DFT results

DFT (r2SCAN) run on orthorhombic AgAlBiCaY4 [Fmmm] finished: bulk modulus = 55 GPa